Q: What does DD-RSH-CAM give for an O_i center in strontium dialuminate in C2/c (remark: further charges may be stable)?
A: The E(0/−1) - E_VBM is 4.30 eV, the E_CBM - E(0/−1) is 3.75 eV, the E(−1/−2) - E_VBM is 4.48 eV and the E_CBM - E(−1/−2) is 3.57 eV.

Q: What does r2SCAN with HSE06 band edges give for a Si_Zn center in zinc silicate in I-42d (remark: further charges may be stable)?
A: The E(+2/+1) - E_VBM is 4.50 eV, the E_CBM - E(+2/+1) is 0.24 eV, the E(+1/0) - E_VBM is 4.57 eV and the E_CBM - E(+1/0) is 0.17 eV.

Q: What does HSE give for a vanadium-for-Si substitution paired with a Mg-for-Si substitution in 4H-silicon carbide (remark: at or just beyond a band edge in HSE06)?
A: The E(−2/−3) - E_VBM is 3.22 eV and the E_CBM - E(−2/−3) is -0.08 eV.

Task: estimate the r2SCAN with HSE06 band edges result for a N_S center in lanthanum copper oxysulfide in P4/nmm (remark: further charges may be stable).
Answer: E(0/−1) - E_VBM 1.05 eV and E_CBM - E(0/−1) 1.84 eV

Task: estimate the r2SCAN+rVV10 with HSE06 band edges result for a V_Ga center in Ba2GaGeN in P2_1/m (remark: further charges may be stable).
Answer: E(+3/+2) - E_VBM 0.11 eV, E_CBM - E(+3/+2) 0.27 eV, E(+2/+1) - E_VBM 0.30 eV and E_CBM - E(+2/+1) 0.08 eV

Task: estimate the r2SCAN+rVV10 with HSE06 band edges result for a V_Al center in ordered In0.25Al0.75Sb in P-43m (remark: further charges may be stable).
Answer: E(−1/−2) - E_VBM 0.69 eV, E_CBM - E(−1/−2) 0.81 eV, E(−2/−3) - E_VBM 0.87 eV and E_CBM - E(−2/−3) 0.64 eV

Q: What does HSE give for a N_O center in alpha-calcium metasilicate in C2/c (site 8f at 0.11 0.33 0.12) (remark: further charges may be stable)?
A: The E(0/−1) - E_VBM is 2.11 eV and the E_CBM - E(0/−1) is 4.43 eV.

Task: estimate the HSE result for Pb on Bi's site in Bi2WO4(TeO3)2 in C2/c (remark: further charges may be stable).
Answer: E(+1/−1) - E_VBM 0.79 eV and E_CBM - E(+1/−1) 3.12 eV

Q: What does DD-RSH-CAM give for a Ti_Sr center in tetragonal STO in I4/mcm (remark: further charges may be stable; By its imaginary polar vibration the perfect crystal would distort at 0 K, and these numbers are for the undistorted form)?
A: The E(+2/+1) - E_VBM is 2.86 eV and the E_CBM - E(+2/+1) is 1.46 eV.

Task: estimate the r2SCAN with HSE06 band edges result for a La_Ca center in CaY2S4 in Pnma (remark: further charges may be stable).
Answer: E(+1/0) - E_VBM 2.43 eV and E_CBM - E(+1/0) 0.03 eV

Task: estimate the DD-RSH-CAM result for Nb on Ti's site in Mg2Ti3O8 in P63mc (remark: further charges may be stable).
Answer: E(+1/0) - E_VBM 4.40 eV

Task: estimate the r2SCAN with HSE06 band edges result for a H_i center in monoclinic GaAlO3 in C2/m (remark: further charges may be stable).
Answer: E(+1/−1) - E_VBM 4.22 eV and E_CBM - E(+1/−1) 0.91 eV